We ran a learned potential, harmonic, on a structure that the potential relaxed and DFT didn't on BaGa5Si3 (P2_1/m) and found that its upper edge divided by lower edge of the lowest-frequency gap in the phonon spectrum computed with a machine-learning force field (1 without a gap) is 1, its E_ZP (ML potential) is 36.3 meV/atom and its vibrational entropy at 298 K from a machine-learning potential is 302.4 J/(mol K). When AsKMnO4 (R-3) is calculated with a learned potential, harmonic, on a structure that the potential relaxed and DFT didn't, the upper edge divided by lower edge of the lowest-frequency gap in the phonon spectrum computed with a machine-learning force field (1 without a gap) is 1.05, the E_ZP (ML potential) is 65.5 meV/atom and the vibrational entropy at 298 K from a machine-learning potential is 155.4 J/(mol K).